{"formula": "cubic Fe₇Pd", "sg": "#229", "xc": "v2-sregTM", "total magnetization [μB per formula unit]": 19.04}
{"formula": "AgCuF6", "sg": "P312", "xc": "SCAN+rVV10", "total spin moment [μB/formula unit]": 0.00}
{"formula": "tetragonal UOs₂Be₂", "sg": "#139", "xc": "r²SCAN", "magnetic moment [μB per formula unit]": 1.88}
{"formula": "Mg2ZnS3", "sg": "Cmc21", "xc": "r²SCAN", "total spin moment per formula unit [μB]": 0.00}